{"formula": "Nb2VMo", "sg": "Fm-3m, cubic", "case": "neutral Nb antisite on the Mo site, supercell size: 32 atoms, reference: pure elements", "xc": "r2SCAN", "defect formation energy [eV]": 0.4}
{"formula": "CuPdF4", "sg": "P2_1/c, monoclinic", "xc": "r2SCAN+rVV10", "volume [Å³ per atom]": 13}
{"formula": "Mg2Si2AsP3", "sg": "C2", "case": "Al on Mg's site, in the growth that favours it most", "xc": "r2SCAN with HSE06 band edges", "defect formation enthalpy with the Fermi energy at midgap [eV]": 0.23}
{"formula": "BaSr2F6", "sg": "I4/mmm", "case": "interstitial Sr, in the growth that favours it most", "xc": "r2SCAN with HSE06 band edges", "remark": "further charges may be stable", "defect formation enthalpy with the Fermi energy at midgap [eV]": -2.50}
{"formula": "La2YRu3Si6", "sg": "C2/m, monoclinic", "xc": "SG4", "density of electronic states g(E) within roughly 0.4 eV on either side of the Fermi level [states/eV per atom]": 0.597}
{"formula": "Ba6Ca7", "sg": "C2/m", "xc": "r2SCAN", "density ρ [g cm⁻³]": 2.63, "E_coh [eV per atom]": 2.04, "total density of states (TDOS) at EF [per eV per atom]": 0.62}
{"formula": "La2Ga7Al", "sg": "P-4m2, tetragonal", "xc": "r2SCAN", "interband ε2 at 0.5 eV": 70, "interband ε2 at 0.75 eV": 71, "interband ε2 at 1 eV": 51, "interband ε2 at 1.25 eV": 40, "interband ε2 at 1.5 eV": 37, "interband ε2 at 2 eV": 27}
{"formula": "GaTe", "sg": "R3m, rhombohedral", "case": "elements: metals", "xc": "r2SCAN+rVV10", "formation energy E_f of the most favorable swap defect between two different elements [eV]": 3.10}